Task: estimate the r2SCAN+rVV10 with HSE06 band edges result for Ge-site Sb in monoclinic PdGeS₃ in C2/m, #12.
Answer: 300 K emission peak width (FWHM) for capture of a VBM hole by the 0 charge state 0.34 eV

Q: What does r2SCAN with HSE06 band edges give for O-site F in monoclinic tin niobate (SnNb₂O₆) in C2/c, #15 (8f site, fractional coordinates 0.14, 0.46, 0.93) (remark: further charges may be stable)?
A: The 300 K emission peak width (FWHM) for capture of a VBM hole by the 0 charge state is 0.52 eV.

Task: estimate the r2SCAN with HSE06 band edges result for Pb-site Sm in rhombohedral octalithium plumbate (Li₈PbO₆) in R-3, #148 (remark: further charges may be stable).
Answer: full width at half maximum of the emission band at 300 K for electron capture at charge 0 0.61 eV

Q: What does r2SCAN with HSE06 band edges give for O-site N in hexagonal calcium hydroxychloride (Ca(OH)Cl) in P6₃mc, #186?
A: The 300 K emission peak width (FWHM) for capture of a VBM hole by the -1 charge state is 0.61 eV.

Q: What does r2SCAN+rVV10 with HSE06 band edges give for a Hg vacancy defect in cubic ordered Mg₀.₇₅Hg₀.₂₅Te in P-43m, #215?
A: The full width at half maximum of the emission band at 300 K for electron capture at charge -1 is 0.33 eV.

Task: estimate the r2SCAN+rVV10 with HSE06 band edges result for Bi-site Sn in monoclinic InBiTeS₂ in P2₁/m, #11 (remark: further charges may be stable).
Answer: full width at half maximum of the emission band at 300 K for electron capture at charge 0 0.30 eV

Q: What does r2SCAN+rVV10 with HSE06 band edges give for a Sb vacancy defect in orthorhombic BiMgBa₂Sb in Cmc2₁, #36 (remark: further charges may be stable)?
A: The full width at half maximum of the emission band at 300 K for electron capture at charge +2 is 0.25 eV.

Task: estimate the r2SCAN with HSE06 band edges result for a Ge vacancy defect in BaSi2-type barium digermanide (4c (0.42, 0.25, 0.59)).
Answer: full width at half maximum of the emission band at 300 K for electron capture at charge +1 0.22 eV

Task: estimate the r2SCAN with HSE06 band edges result for N on O's site in Ba2LaTaO6 in C2/m (site 8j at 0.04 0.27 0.31) (remark: further charges may be stable).
Answer: full width at half maximum of the emission band at 300 K for electron capture at charge 0 0.69 eV

Task: estimate the r2SCAN with HSE06 band edges result for Zn-site Fe in tetragonal ZnSrPF in P4/nmm, #129.
Answer: full width at half maximum of the emission band at 300 K for electron capture at charge +1 0.30 eV

Q: What does r2SCAN with HSE06 band edges give for an O vacancy defect in alpha-magnesium pyrovanadate in P2₁/c, #14 (atomic position 4e: 0.25, 0.14, 0.68) (remark: further charges may be stable)?
A: The 300 K emission peak width (FWHM) for capture of a VBM hole by the +1 charge state is 0.62 eV.

Task: estimate the r2SCAN+rVV10 with HSE06 band edges result for S-site As in monoclinic zirconium trisulfide (ZrS₃) in P2₁/m, #11 (atomic position 2e: 0.03, 0.25, 0.83).
Answer: 300 K emission peak width (FWHM) for capture of a VBM hole by the -1 charge state 0.29 eV

Q: What does r2SCAN with HSE06 band edges give for an Al vacancy defect in CaFe2O4-type magnesium aluminate (4c (0.06, 0.25, 0.38)) (remark: further charges may be stable)?
A: The full width at half maximum of the emission band at 300 K for electron capture at charge -2 is 0.84 eV.

Task: estimate the r2SCAN with HSE06 band edges result for S-site P in NaCl-type cadmium sulfide.
Answer: 300 K emission peak width (FWHM) for capture of a VBM hole by the -1 charge state 0.29 eV

Q: What does r2SCAN+rVV10 with HSE06 band edges give for a Cd vacancy defect in tetragonal ordered CdTe₀.₂₅Se₀.₂₅S₀.₅ in I-42m, #121?
A: The 300 K emission peak width (FWHM) for capture of a VBM hole by the -2 charge state is 0.25 eV.

Task: estimate the r2SCAN with HSE06 band edges result for La on V's site in LaV3O9 in P21/m (site 2e at 0.74 0.25 0.35).
Answer: full width at half maximum of the emission band at 300 K for electron capture at charge -1 0.63 eV

Task: estimate the r2SCAN with HSE06 band edges result for Bi-site Sn in kyawthuite (bismuth antimonate).
Answer: 300 K emission peak width (FWHM) for capture of a VBM hole by the -1 charge state 0.54 eV

Q: What does HSE06 give for La-site Au in A-lanthanum oxide?
A: The full width at half maximum of the emission band at 300 K for electron capture at charge +3 is 0.84 eV.

Task: estimate the r2SCAN+rVV10 with HSE06 band edges result for S on the Sb site in orthorhombic InSbS₃ in Pnma, #62.
Answer: full width at half maximum of the emission band at 300 K for electron capture at charge 0 0.36 eV

Task: estimate the r2SCAN with HSE06 band edges result for Zn on the Sn site in ilmenite zinc metastannate.
Answer: 300 K emission peak width (FWHM) for capture of a VBM hole by the -2 charge state 0.38 eV

Task: estimate the r2SCAN with HSE06 band edges result for O vacancy in La2SiO4Se in Pbcm (site 8e at 0.23 0.58 0.03).
Answer: full width at half maximum of the emission band at 300 K for electron capture at charge +2 0.70 eV

Q: What does r2SCAN with HSE06 band edges give for a F vacancy defect in scheelite-type ZnCaF₄?
A: The 300 K emission peak width (FWHM) for capture of a VBM hole by the -1 charge state is 0.91 eV.

Q: What does r2SCAN+rVV10 with HSE06 band edges give for a Mg vacancy defect in tetragonal ordered Mg₀.₄Cd₀.₆Te₀.₂S₀.₈ in I-4m2, #119 (remark: further charges may be stable)?
A: The full width at half maximum of the emission band at 300 K for electron capture at charge -1 is 0.41 eV.

Q: What does HSE06 give for Be on Al's site in theta-Al2O3 in C2/m (site 4i at 0.09 0 0.3) (remark: further charges may be stable)?
A: The full width at half maximum of the emission band at 300 K for electron capture at charge 0 is 0.87 eV.